TaRh2 (space group Cmmm); r2SCAN; unit cell volume (12 atoms) 179.3 Å³
Mn4AgC2As (space group P-6m2); HSE06 (remark: doubtful); unit cell volume 107.2 Å³; number of atoms in the cell 8; volume per atom 13.40 Å³
In2S (space group Pn-3m); PBEsol; unit cell volume 248.0 Å³; number of formula units Z 2
CdScRhPt (space group F-43m); HSE06; unit cell volume 266.5 Å³; number of atoms in the cell 16
Cd2TeS (space group P-4m2); BLYP; unit cell volume 131.6 Å³; number of formula units Z 1
Cd4HgZnS6 (space group P3m1); LDA; unit cell volume (12 atoms) 280.0 Å³
Ag4Zn3 (space group I4/mmm); r2SCAN; unit cell volume (Z = 2) 221.9 Å³
CrO2 (space group I41/amd); r2SCAN+U; unit cell volume 125.4 Å³; number of atoms in the cell 12
Zr4O4Te3S (space group I4mm); MACE-MPA-0+D3(BJ) (machine-learned potential) (remark: doubtful: it relaxed to a cell whose proportions differ from the given one's by over 8%); unit cell volume (24 atoms) 420.5 Å³
CoRuSi2 (space group P4mm); PET-OMat-S (machine-learned potential); unit cell volume (Z = 1) 49.62 Å³; volume per atom 12.40 Å³
antifluorite Na2Se (space group Fm-3m); PBEsol; unit cell volume (12 atoms) 311.4 Å³
NbPd4 (space group I4/m); r2SCAN-L; unit cell volume (10 atoms) 155.5 Å³
NiPS3 (space group C2/m); PBE+D3(BJ); unit cell volume (20 atoms) 352.8 Å³
La3B2N3 (space group P2/m); r2SCAN; unit cell volume (8 atoms) 126.4 Å³
KCd3Cl7·4H2O (space group P21/m); r2SCAN+rVV10; unit cell volume 729.1 Å³; number of atoms in the cell 46; volume per atom 15.85 Å³
TiTaSi4 (space group P21/m); LDA; unit cell volume 169.0 Å³; number of atoms in the cell 12
BN (space group F-43m); PBE+D4; unit cell volume (8 atoms) 46.96 Å³; volume per atom 5.870 Å³
helvine (Be3Mn4Si3O12S); AM05; unit cell volume 560.3 Å³; number of atoms in the cell 46; volume per atom 12.18 Å³
Ni2AuSn (space group Fm-3m); PBEsol; unit cell volume (Z = 4) 228.4 Å³
Fe2O(BO3) warwickite (space group P21/c); r2SCAN+U; unit cell volume 278.9 Å³; number of formula units Z 4
SrPtSn3 (space group Fmm2); SevenNet-0 (machine-learned potential); unit cell volume (20 atoms) 538.2 Å³
UB2C (space group R-3m); r2SCAN; unit cell volume (hexagonal axes) 406.1 Å³; number of formula units Z 9
Hf3C2N (space group P-3m1); PET-OMAD-S (machine-learned potential); unit cell volume (Z = 1) 71.83 Å³; volume per atom 11.97 Å³
A15 Nb3Bi; r2SCAN+rVV10; unit cell volume (8 atoms) 152.0 Å³